{"formula": "BaZn2GaAl", "sg": "I-4m2", "xc": "r2SCAN", "formation energy [eV/atom]": -0.31}
{"formula": "InScGaAl2N5", "sg": "Cm", "xc": "PBEsol", "VRH shear modulus G [GPa]": 72.85, "Young's modulus (Voigt–Reuss–Hill average) [GPa]": 191.3, "Γ-point frequency of the computational cell's topmost phonon branch [cm^-1]": 726.5, "excess enthalpy over a mechanical mixture of Imm2 InGa2Al2N5 and Imm2 InSc2Al2N5 [meV/atom]": 13.34, "Voigt-Reuss-Hill Poisson ratio ν_VRH": 0.313, "longitudinal wave velocity of the polycrystalline aggregate [km s⁻¹]": 7.477}
{"formula": "Co3CuAl2", "sg": "P4mm", "case": "+1.5% biaxial strain in the (001) plane", "xc": "optB88-vdW", "magnetization M [μB/atom]": 0.41}
{"formula": "Ba3Zn2Sn4", "sg": "C2/m", "xc": "BEEF-vdW", "remark": "doubtful: it includes the strain energy of another functional's geometry", "formation energy [eV/atom]": -0.55}